DFT results

At the DFT (LDA) level, calcite-type FeBO3 [R-3c, rhombohedral] shows a total spin moment of 0.00 μB/formula unit.

According to DFT (r2SCAN), ScNbSi [P4/nmm] (remark: the magnetic order is undecided) has a magnetic moment of 0.59 μB per formula unit.

According to LAK, tetragonal TaCrN2 [P4/mmm, tetragonal] (remark: another spin order may be lower) has a magnetic moment per formula unit of 2.71 μB.

According to PBE+U, tetragonal CoLiO2 [P4/mmm, tetragonal] (remark: another spin order may be lower) has a magnetic moment of 3.68 μB/formula unit.

According to r2SCAN+rVV10, tetragonal K5Cs2O2I3 [I4/mmm, tetragonal] has a total spin moment of 0.00 μB per formula unit.

At the DFT (r2SCAN) level, BaHf(BO3)2 [R-3c] shows a total magnetization per formula unit of 0.00 μB.

At the r2SCAN+U level, LiNiO2 [P21/c] shows a magnetic moment of 1.0 μB/formula unit.

According to HSE12s, tetragonal Ga4CuCo5 [P4/mmm, tetragonal] (remark: doubtful: the run may have ended in a false, metastable or unconverged electronic or spin state; other calculations of this phase find no net moment) has a total magnetization per formula unit of 8.42 μB.